Simulation summary

According to DFT (PBEsol), PdCu5Sn6 (space group P-3m1) has a cell volume V of 221.8 Å³ and a number of atoms in the cell of 12. According to r2SCAN+rVV10, trigonal CrMg₅As₄ (space group P-3m1) has a conventional cell volume of 1412 Å³ and a number of formula units Z of 7. According to DFT (PBEsol), tetragonal Ga₃In₂As₅ (space group I-4m2) has a volume of the unit cell of 496.0 Å³ and a number of formula units Z of 2. According to DFT (PBEsol), MgSb2 (space group Pna21) has a cell volume of 426.7 Å³, a number of formula units Z of 4 and a volume per atom of 35.56 Å³.